When Hf4Zr3SbO16 (P1) is calculated with r2SCAN, the volume of the conventional unit cell is 559.2 Å³ and the number of formula units Z is 2.